First-principles data

Formula  Symmetry  System  Theory  Remark  Result
FeSbO4 (iron(III) antimonate)  I4_1md  moments aligned ferromagnetically  SCAN  -  largest local spin magnetic moment μ_spin 2.814 μB
Sc2ZrZn2  P4/mbm  -  r²SCAN  -  reflection dip wavelength λ_dip 420 nm; reflectivity at the dip 39 %
La8C3NCl4  R-3m  -  r²SCAN  -  electronic density of states at the Fermi level N(EF) 0.39 per eV per atom
CuNi3Pd2Te8  R3m  -  r²SCAN  -  absolute value of eQV_zz/h at the nickel nucleus 7.76 MHz; highest pure quadrupole resonance frequency of nickel 3.92 MHz
ErTmAg2Te4  Cmm2  -  r2SCAN+rVV10 shifted to the HSE06 gap  4f levels left out  calculated absorption onset relative to the band gap 0.54 eV; energy at which direct absorption first reaches 10 per micrometre 2.58 eV; direct-transition absorption coefficient α(589 nm) 2.6 per μm; ideal solar cell efficiency η (thickness L = 0.5 μm, direct absorption) 18.8 %
MgNi6In8  R-3  -  r²SCAN  -  cell volume per atom 17.4 Å3/atom
SnPSe  Pnna  biaxially strained by -1% in the (001) plane  N12-SX  -  calculated bandgap 2.05 eV
Zn2InO2(PO4)  C2/c  electrons  HSE06+SOC  -  maximum PF/τ at 300 K 2.5 ×10¹⁰ W/(m K² s); maximum PF/τ at 600 K 6.8 ×10¹⁰ W/(m K² s); maximum PF/τ at 900 K 12 ×10¹⁰ W/(m K² s)